First-principles data

Formula  Symmetry  Theory  Result
PuCoC2  Amm2, no. 38  PBEsol  volume of the unit cell (8 atoms) 93.69 Å³
LaIr3Ge2  P6/mmm, no. 191  MS-PBEl  volume of the unit cell 104.6 Å³; number of formula units Z 1; volume per atom 17.44 Å³
CaCdC2O6  R-3, no. 148  PBEsol+D3  volume of the unit cell (hexagonal axes) 349.3 Å³; number of formula units Z 3
alpha-molybdenum trioxide  Pnma, no. 62  LDA  volume of the unit cell (16 atoms) 190.0 Å³; volume per atom 11.88 Å³
KZn2Cl5  P2_1/m, no. 11  r2SCAN+rVV10  volume of the unit cell 465.0 Å³; number of formula units Z 2
LiAlS2  I-42d  PBEsol  volume of the unit cell (16 atoms) 313.0 Å³
Li2Mg3Ge2  Ibam  r2SCAN  volume of the unit cell (Z = 4) 529.5 Å³
CaMg3Cd8Te12  P1, no. 1  HSEsol  volume of the unit cell 827.0 Å³; number of atoms in the cell 24
Y2Ga8Al  P4/mmm, no. 123  r2SCAN  volume of the unit cell 211.9 Å³; number of formula units Z 1
wurtzite zinc sulfide  -  LDA  volume of the unit cell 74.19 Å³; number of atoms in the cell 4
gallium phosphate  C222_1, no. 20  PBEsol  volume of the unit cell 342.4 Å³; number of formula units Z 4; volume per atom 14.26 Å³
NbTaAl4  Imma, no. 74  PBE  volume of the unit cell 390.2 Å³; number of atoms in the cell 24
Mn3Au5  C2/m, no. 12  r2SCAN  volume of the unit cell (16 atoms) 268.8 Å³; volume per atom 16.80 Å³
Ge2BiSbTe5  R3m, no. 160  rev-vdW-DF2  volume of the unit cell (hexagonal axes, 27 atoms) 845.2 Å³
K  Im-3m  BLYP  volume of the unit cell (2 atoms) 151.2 Å³; volume per atom 75.61 Å³
strontium fluoroiodide  Pnma, no. 62  r2SCAN  volume of the unit cell 338.6 Å³; number of atoms in the cell 12
YGa3O6  R3, no. 146  r2SCAN  volume of the unit cell (hexagonal axes, 30 atoms) 318.9 Å³
Tl2Fe2Cl7  Cm, no. 8  r2SCAN+U+rVV10  volume of the unit cell (Z = 2) 657.8 Å³
HgPb3S2Te2  Cm, no. 8  HISS  volume of the unit cell (Z = 2) 535.8 Å³
2H-YCuO2  P63/mmc  r2SCAN  volume of the unit cell (Z = 2) 122.6 Å³
K3V(O2)4  I-42m  r2SCAN  volume of the unit cell (24 atoms) 341.0 Å³; volume per atom 14.21 Å³
Sr3AlGaAs4  Cm, no. 8  PET-OMat-S (machine-learned potential)  volume of the unit cell 496.1 Å³; number of atoms in the cell 18
TiNb2In2  R-3m  r2SCAN  volume of the unit cell (hexagonal axes) 287.1 Å³; number of formula units Z 3
LiTi2O2N  P6_3/mmc, no. 194  r2SCAN  volume of the unit cell (Z = 2) 112.7 Å³
SrIr5Ge3  P2_1/m, no. 11  r2SCAN  volume of the unit cell 1182 Å³; number of formula units Z 8; volume per atom 16.42 Å³
TlSnSe3  P-31m  rVV10  volume of the unit cell 296.1 Å³; number of formula units Z 2
PtPbBiO6  P312, no. 149  HSE03  volume of the unit cell (9 atoms) 123.7 Å³
spinel zinc chromite  -  r2SCANh  volume of the unit cell (Z = 8) 572.9 Å³
KLi2AsS4  I-42m, no. 121  SevenNet-0 (machine-learned potential)  volume of the unit cell (16 atoms) 371.1 Å³
TiVAl2  I4/mmm  PBEsol  volume of the unit cell (8 atoms) 118.3 Å³
CsLu2F7  Cmmm, no. 65  r2SCAN  volume of the unit cell 337.2 Å³; number of atoms in the cell 20; volume per atom 16.86 Å³
KTiTaO5  Pnma, no. 62  r2SCAN  volume of the unit cell (Z = 4) 450.2 Å³